Simulation summary

We ran DFT (r2SCAN) on Pd2Ge3 (Pnma) and found that its 4d orbital population per Pd atom (occupied states) is 9.2, its barycentre of the filled part of the Pd 4d band referenced to the Fermi energy is -3.97 eV, its 4s orbital population per Ge atom (occupied states) is 1.5, its barycentre of the filled part of the Ge 4s band referenced to the Fermi energy is -8.46 eV, its 4p orbital population per Ge atom (occupied states) is 2.5 and its barycentre of the filled part of the Ge 4p band referenced to the Fermi energy is -3.49 eV.
We ran r²SCAN+rVV10 on C10H24N2NiO6 (C2) and found that its 2p orbital population per N atom (occupied states) is 4.0, its mean energy of the filled nitrogen 2p states measured from the valence band edge is -5.97 eV, its 1s orbital population per H atom (occupied states) is 0.6, its mean energy of the filled hydrogen 1s states measured from the valence band edge is -5.92 eV, its 3d orbital population per Ni atom (occupied states) is 8.3 and its mean energy of the filled nickel 3d states measured from the valence band edge is -1.41 eV.
When Al1 Fe4 Ta1 (F$\bar{4}$3m, cubic) is calculated with DFT (r2SCAN), the 5d orbital population per Ta atom (occupied states) is 4.1, the barycentre of the filled part of the Ta 5d band referenced to the Fermi energy is -2.77 eV, the 3d orbital population per Fe atom (occupied states) is 6.8, the barycentre of the filled part of the Fe 3d band referenced to the Fermi energy is -2.57 eV, the 3p orbital population per Al atom (occupied states) is 2.6 and the barycentre of the filled part of the Al 3p band referenced to the Fermi energy is -3.81 eV.
When Ba2 Bi2 O7 (Imma, orthorhombic) is calculated with DFT (r2SCAN), the 2p orbital population per O atom (occupied states) is 5.1 and the mean energy of the filled oxygen 2p states measured from the valence band edge is -1.64 eV.
When Ba6 Ca2 Ir3 O18 Ru1 (Cm, monoclinic) is calculated with DFT (r2SCAN), the 2p orbital population per O atom (occupied states) is 5.0 and the barycentre of the filled part of the O 2p band referenced to the Fermi energy is -3.57 eV.
We ran DFT (r2SCAN) on Cu3 Ga8 Sc3 (Immm, orthorhombic) and found that its 4p orbital population per Ga atom (occupied states) is 2.4 and its barycentre of the filled part of the Ga 4p band referenced to the Fermi energy is -3.96 eV.
When Ca2 Ga4 Mg1 Pd3 (P$\bar{4}$m2, tetragonal) is calculated with DFT (r2SCAN), the 4d orbital population per Pd atom (occupied states) is 9.4, the barycentre of the filled part of the Pd 4d band referenced to the Fermi energy is -3.43 eV, the 4s orbital population per Ga atom (occupied states) is 1.4, the barycentre of the filled part of the Ga 4s band referenced to the Fermi energy is -6.42 eV, the 4p orbital population per Ga atom (occupied states) is 2.5 and the barycentre of the filled part of the Ga 4p band referenced to the Fermi energy is -2.58 eV.
We ran DFT (r2SCAN) on Hf1 Mn1 Si2 (Pbam, orthorhombic) and found that its 5d orbital population per Hf atom (occupied states) is 3.3, its barycentre of the filled part of the Hf 5d band referenced to the Fermi energy is -2.99 eV, its 3d orbital population per Mn atom (occupied states) is 6.0, its barycentre of the filled part of the Mn 3d band referenced to the Fermi energy is -2.28 eV, its 3p orbital population per Si atom (occupied states) is 2.9 and its barycentre of the filled part of the Si 3p band referenced to the Fermi energy is -4.00 eV.
When Ti3Ni2Au (P-3m1) is calculated with DFT (r2SCAN), the 3d orbital population per Ti atom (occupied states) is 3.0, the barycentre of the filled part of the Ti 3d band referenced to the Fermi energy is -1.85 eV, the 3d orbital population per Ni atom (occupied states) is 8.8, the barycentre of the filled part of the Ni 3d band referenced to the Fermi energy is -2.26 eV, the 5d orbital population per Au atom (occupied states) is 9.5 and the barycentre of the filled part of the Au 5d band referenced to the Fermi energy is -5.72 eV.
When TlSeO4 (R32) is calculated with DFT (r2SCAN), the 6s orbital population per Tl atom (occupied states) is 1.4, the mean energy of the filled thallium 6s states measured from the valence band edge is -2.82 eV, the 6p orbital population per Tl atom (occupied states) is 0.6, the mean energy of the filled thallium 6p states measured from the valence band edge is -3.65 eV, the 4p orbital population per Se atom (occupied states) is 1.4 and the mean energy of the filled selenium 4p states measured from the valence band edge is -5.43 eV.
When PbAuO2 (P-1) is calculated with DFT (r2SCAN), the 6s orbital population per Pb atom (occupied states) is 1.8, the mean energy of the filled lead 6s states measured from the valence band edge is -6.50 eV, the 6p orbital population per Pb atom (occupied states) is 1.1, the mean energy of the filled lead 6p states measured from the valence band edge is -3.52 eV, the 5d orbital population per Au atom (occupied states) is 9.1 and the mean energy of the filled gold 5d states measured from the valence band edge is -3.62 eV.
When Pd1 Pt1 Sn1 (P6$_{3}$/mmc, hexagonal) is calculated with DFT (r2SCAN), the 5p orbital population per Sn atom (occupied states) is 2.6 and the barycentre of the filled part of the Sn 5p band referenced to the Fermi energy is -4.40 eV.
When As1 Ba1 Mg1 P1 Sr1 (Cmc2$_{1}$, orthorhombic) is calculated with r²SCAN+rVV10, the 5p orbital population per Ba atom (occupied states) is 6.0, the mean energy of the filled barium 5p states measured from the valence band edge is -13.00 eV, the 4s orbital population per As atom (occupied states) is 1.8, the mean energy of the filled arsenic 4s states measured from the valence band edge is -9.27 eV, the 4p orbital population per As atom (occupied states) is 5.0 and the mean energy of the filled arsenic 4p states measured from the valence band edge is -1.26 eV.
We ran r²SCAN+rVV10 on Tl$_{2}$(C$_{2}$H$_{2}$O$_{4}$)(C$_{2}$O$_{4}$) (P2$_{1}$/c, monoclinic) and found that its 6s orbital population per Tl atom (occupied states) is 1.9, its mean energy of the filled thallium 6s states measured from the valence band edge is -2.40 eV, its 6p orbital population per Tl atom (occupied states) is 0.5, its mean energy of the filled thallium 6p states measured from the valence band edge is -3.87 eV, its 1s orbital population per H atom (occupied states) is 0.4 and its mean energy of the filled hydrogen 1s states measured from the valence band edge is -9.32 eV.
When Ag1 Au1 Ba1 Sb2 (I$\bar{4}$m2, tetragonal) is calculated with r²SCAN+rVV10, the 5p orbital population per Ba atom (occupied states) is 6.0, the barycentre of the filled part of the Ba 5p band referenced to the Fermi energy is -14.37 eV, the 4d orbital population per Ag atom (occupied states) is 9.9, the barycentre of the filled part of the Ag 4d band referenced to the Fermi energy is -5.43 eV, the 5d orbital population per Au atom (occupied states) is 9.8 and the barycentre of the filled part of the Au 5d band referenced to the Fermi energy is -5.08 eV.
We ran DFT (r2SCAN) on As2 O7 Rb1 Sc1 (P2$_{1}$/c, monoclinic) and found that its 4p orbital population per As atom (occupied states) is 1.2, its mean energy of the filled arsenic 4p states measured from the valence band edge is -4.44 eV, its 2p orbital population per O atom (occupied states) is 5.0 and its mean energy of the filled oxygen 2p states measured from the valence band edge is -2.05 eV.
We ran DFT (r2SCAN) on RbBe4P3 (P4/mmm) and found that its 4p orbital population per Rb atom (occupied states) is 6.0, its mean energy of the filled rubidium 4p states measured from the valence band edge is -11.70 eV, its 3p orbital population per P atom (occupied states) is 3.8 and its mean energy of the filled phosphorus 3p states measured from the valence band edge is -3.02 eV.
We ran r²SCAN+rVV10 on Cl8 H2 Nb1 Tl1 (P$\bar{1}$, triclinic) and found that its 6s orbital population per Tl atom (occupied states) is 2.0, its mean energy of the filled thallium 6s states measured from the valence band edge is -2.51 eV, its 6p orbital population per Tl atom (occupied states) is 0.7, its 4d orbital population per Nb atom (occupied states) is 3.4, its 1s orbital population per H atom (occupied states) is 0.4 and its mean energy of the filled hydrogen 1s states measured from the valence band edge is -5.02 eV.
When Al2 Pt9 Sn1 (P4/mmm, tetragonal) is calculated with DFT (r2SCAN), the 5p orbital population per Sn atom (occupied states) is 2.5 and the barycentre of the filled part of the Sn 5p band referenced to the Fermi energy is -5.23 eV.
When UO$_{2}$(H$_{2}$PO$_{2}$)$_{2}$·H$_{2}$O (P2$_{1}$/c, monoclinic) is calculated with r²SCAN+rVV10, the 6d orbital population per U atom (occupied states) is 1.7, the mean energy of the filled uranium 6d states measured from the valence band edge is -3.24 eV, the 5f orbital population per U atom (occupied states) is 2.6, the mean energy of the filled uranium 5f states measured from the valence band edge is -1.45 eV, the 1s orbital population per H atom (occupied states) is 0.8 and the mean energy of the filled hydrogen 1s states measured from the valence band edge is -4.30 eV.
When F3 In1 Sn1 (Cmcm, orthorhombic) is calculated with r²SCAN+rVV10, the 5p orbital population per Sn atom (occupied states) is 1.1, the mean energy of the filled tin 5p states measured from the valence band edge is -3.85 eV, the 2p orbital population per F atom (occupied states) is 5.6 and the mean energy of the filled fluorine 2p states measured from the valence band edge is -4.74 eV.
We ran DFT (r2SCAN) on Y2Sc4C3Bi3 (C2/c) and found that its 4d orbital population per Y atom (occupied states) is 2.0, its 3d orbital population per Sc atom (occupied states) is 1.7, its 2p orbital population per C atom (occupied states) is 3.5, its barycentre of the filled part of the C 2p band referenced to the Fermi energy is -2.22 eV, its 6s orbital population per Bi atom (occupied states) is 1.7 and its barycentre of the filled part of the Bi 6s band referenced to the Fermi energy is -11.40 eV.
When K3 O9 Pu2 Sr1 (Cm, monoclinic) is calculated with r²SCAN+U, the 3p orbital population per K atom (occupied states) is 6.0, the mean energy of the filled potassium 3p states measured from the valence band edge is -12.53 eV, the 6d orbital population per Pu atom (occupied states) is 1.6, the mean energy of the filled plutonium 6d states measured from the valence band edge is -3.67 eV, the 5f orbital population per Pu atom (occupied states) is 4.7 and the mean energy of the filled plutonium 5f states measured from the valence band edge is -2.42 eV.
We ran DFT (r2SCAN) on Hf1 Ni4 Sc1 (F$\bar{4}$3m, cubic) and found that its 3d orbital population per Sc atom (occupied states) is 2.0, its barycentre of the filled part of the Sc 3d band referenced to the Fermi energy is -2.45 eV, its 5d orbital population per Hf atom (occupied states) is 3.2, its barycentre of the filled part of the Hf 5d band referenced to the Fermi energy is -2.73 eV, its 3d orbital population per Ni atom (occupied states) is 8.8 and its barycentre of the filled part of the Ni 3d band referenced to the Fermi energy is -2.22 eV.
When B1 Co6 Sn4 (P6$_{3}$/mmc, hexagonal) is calculated with DFT (r2SCAN), the 3d orbital population per Co atom (occupied states) is 8.0, the barycentre of the filled part of the Co 3d band referenced to the Fermi energy is -1.81 eV, the 5s orbital population per Sn atom (occupied states) is 1.4, the barycentre of the filled part of the Sn 5s band referenced to the Fermi energy is -8.01 eV, the 5p orbital population per Sn atom (occupied states) is 2.7 and the barycentre of the filled part of the Sn 5p band referenced to the Fermi energy is -3.78 eV.
When TiCoNiRh (Pmmm) is calculated with DFT (r2SCAN), the 3d orbital population per Ti atom (occupied states) is 2.9, the barycentre of the filled part of the Ti 3d band referenced to the Fermi energy is -2.53 eV, the 3d orbital population per Co atom (occupied states) is 7.7, the barycentre of the filled part of the Co 3d band referenced to the Fermi energy is -2.41 eV, the 3d orbital population per Ni atom (occupied states) is 8.8 and the barycentre of the filled part of the Ni 3d band referenced to the Fermi energy is -1.94 eV.
We ran r²SCAN+rVV10 on K2 Sn1 Te6 Th2 (C2/m, monoclinic) and found that its 3p orbital population per K atom (occupied states) is 6.0, its mean energy of the filled potassium 3p states measured from the valence band edge is -13.83 eV, its 6d orbital population per Th atom (occupied states) is 2.4, its 5f orbital population per Th atom (occupied states) is 0.6, its mean energy of the filled thorium 5f states measured from the valence band edge is -1.07 eV and its 5s orbital population per Sn atom (occupied states) is 1.9.
When Au3 Ba3 Ga1 (C2/m, monoclinic) is calculated with DFT (r2SCAN), the 4p orbital population per Ga atom (occupied states) is 2.7 and the barycentre of the filled part of the Ga 4p band referenced to the Fermi energy is -2.27 eV.
We ran DFT (r2SCAN) on RbK3(SeO4)2 (P-3m1) and found that its 4p orbital population per Rb atom (occupied states) is 5.9, its mean energy of the filled rubidium 4p states measured from the valence band edge is -8.23 eV, its 3p orbital population per K atom (occupied states) is 6.0, its mean energy of the filled potassium 3p states measured from the valence band edge is -11.31 eV, its 4p orbital population per Se atom (occupied states) is 1.4 and its mean energy of the filled selenium 4p states measured from the valence band edge is -4.67 eV.
We ran r²SCAN+rVV10 on Cs1 I3 K1 Li1 (Cmcm, orthorhombic) and found that its 5p orbital population per Cs atom (occupied states) is 6.0, its mean energy of the filled cesium 5p states measured from the valence band edge is -7.08 eV, its 3p orbital population per K atom (occupied states) is 6.0, its mean energy of the filled potassium 3p states measured from the valence band edge is -12.27 eV, its 5p orbital population per I atom (occupied states) is 5.7 and its mean energy of the filled iodine 5p states measured from the valence band edge is -0.77 eV.
We ran DFT (r2SCAN) on Ca1 Pt2 Si1 Sn1 (P4/nmm, tetragonal) and found that its 3p orbital population per Si atom (occupied states) is 3.0 and its barycentre of the filled part of the Si 3p band referenced to the Fermi energy is -4.26 eV.
When Ca1 Cl2 Cs1 H1 (P4/mmm, tetragonal) is calculated with r²SCAN+rVV10, the 5p orbital population per Cs atom (occupied states) is 6.0, the mean energy of the filled cesium 5p states measured from the valence band edge is -7.77 eV, the 1s orbital population per H atom (occupied states) is 1.7, the mean energy of the filled hydrogen 1s states measured from the valence band edge is -0.82 eV, the 3p orbital population per Cl atom (occupied states) is 5.8 and the mean energy of the filled chlorine 3p states measured from the valence band edge is -3.06 eV.